Computed values

| crystal | space group | case | method | remark | result |
|---|---|---|---|---|---|
| AlP/Ga0.75Al0.25P heterojunction, pseudomorphic on GaP0.875Sb0.125(001) | - | - | HSE06 + spin-orbit coupling | - | E_c(second layer) - E_c(first layer) 0.405 eV; E_v(first layer) - E_v(second layer) -0.475 eV; computed band gap E_g of the first layer 2.144 eV; computed band gap E_g of the second layer 2.074 eV |
| Pd5SiBi | P4/mmm, tetragonal | - | r²SCAN | - | real part of the dielectric function at 633 nm -6.4; absorptive part ε_2 of the complex permittivity for 633 nm light 22 |
| GaNi3 | Fm-3m, cubic | - | WC | - | mean atomic volume 11.1 A^3/atom |
| vanadium arsenide | I41md, tetragonal | - | r²SCAN | - | mean atomic volume 15.2 A^3/atom |
| LuICl2 | C2/m, monoclinic | - | r2SCAN+rVV10 | - | energy above hull (E_hull) 4 meV/atom; E_coh 4.42 eV per atom; mass per unit volume 4.75 g/cm3; formation energy with SOC -2.248 eV per atom |
| CdSiP1.25As0.75 | I-42d, tetragonal | chemically disordered alloy | r²SCAN | - | mean atomic volume 22.2 A^3/atom |
| CoCu9Sb2 | P-3m1, trigonal | - | PBEsol | - | enthalpy of formation 0.15 eV per atom |
| CdZnS2 | I-42d | - | rev-vdW-DF2 | - | enthalpy of formation -0.79 eV per atom |
| SnCuNi2 | Pmmn, orthorhombic | - | r²SCAN | - | imaginary dielectric function ε_2 (interband only) at 3 eV 9.5; imaginary dielectric function ε_2 (interband only) at 5 eV 8.4 |
| Ni3N (0001)/Ag2BaS2 (0001) junction | - | - | r2SCAN+rVV10 | this method failed a lab check: work of separation | interface separation energy 1.76 J/m2 |
| Cr4GaZnS8 | F-43m, cubic | - | r²SCAN | - | elastic stiffness constant C11 131 GPa; elastic stiffness constant C12 63.7 GPa; elastic stiffness constant C44 51.6 GPa |
| Pd14VSc | P4/mmm, tetragonal | neutral Pd monovacancy (v_{Pd}) (site 2 of 5), 32-atom cell | PBEsol | - | electronic density of states near the Fermi level (within about 0.4 eV) 1.121 states/eV per atom; spin polarization P close to the Fermi level 2.18 %; net magnetic moment of the simulation cell (spin only) 0.466 μ_B; maximum local spin moment 0.235 μ_B |